First-principles data

compound	symmetry	theory	remark	result
CaSiTeO<sub>6</sub>	P-6c2	PBEsol	-	unit-cell volume 214.7 Å³; number of formula units Z 2; volume per atom 11.93 Å³
rhombohedral GeTe	-	PET-MAD-S 1.6 (machine-learned potential)	-	cell volume V (hexagonal axes) 167.1 Å³; number of atoms in the cell 6; volume per atom 27.85 Å³
InSe	Pnnm	PET-MAD-S 1.6 (machine-learned potential)	doubtful: it relaxed to a cell whose proportions differ from the given one's by over 8%	volume of the conventional unit cell 220.5 Å³; number of atoms in the cell 8; volume per atom 27.56 Å³
In2PAs	Pm	GFN1-xTB (tight binding)	-	volume of the conventional unit cell 327.3 Å³; number of formula units Z 3; volume per atom 27.28 Å³
Sc<sub>2</sub>SiSe	Cmcm	SevenNet-l3i5 (machine-learned potential)	-	volume of the unit cell (Z = 4) 309.9 Å³; volume per atom 19.37 Å³
Co2Ni2InSnSb2	Pmm2	r2SCAN	-	cell volume (Z = 1) 135.0 Å³; volume per atom 16.87 Å³
GaIn2BN4	Pmm2	rev-vdW-DF2	-	cell volume 121.6 Å³; number of formula units Z 1
In<sub>4</sub>AgTa<sub>5</sub>	P4/mmm	PET-OMAD-S (machine-learned potential)	-	unit cell volume 184.3 Å³; number of atoms in the cell 10
GaNaCs<sub>2</sub>F<sub>6</sub>	Fm-3m	B3LYP	-	unit cell volume 690.2 Å³; number of formula units Z 4
Ag<sub>32</sub>Cu<sub>15</sub>Ga<sub>2</sub>O<sub>64</sub>P<sub>15</sub>	P1	r2SCAN	-	volume of the conventional unit cell (128 atoms) 1659 Å³; volume per atom 12.96 Å³
NbTaLu<sub>2</sub>O<sub>8</sub>	C2	HSE06	-	unit cell volume (24 atoms) 286.6 Å³
Cs2SrCdBr6	Fm-3m	PET-MAD-S 1.6 (machine-learned potential)	-	cell volume (Z = 4) 1514 Å³